Simulation summary

Formula	Space group	Theory	Result
Pd2PtS6	P21/c	r2SCAN+rVV10	density 5.71 g/cm³; energy above competing phases 27 meV/atom; cohesive energy 4.07 eV/atom
CePt<sub>2</sub>B	P6<sub>2</sub>22	r²SCAN	density 12.99 g/cm³; energy above competing phases -11 meV/atom; cohesive energy 6.37 eV/atom; states at Fermi level 0.36 per eV per atom
HoBi<sub>2</sub>O<sub>4</sub>I	P4/mmm	GGA-PBE	density 8.52 g/cm³; energy above competing phases -39 meV/atom
Na<sub>9</sub>PdO<sub>5</sub>	R3m	r²SCAN	density 2.95 g/cm³; energy above competing phases 108 meV/atom; cohesive energy 3.05 eV/atom; states at Fermi level 0.09 per eV per atom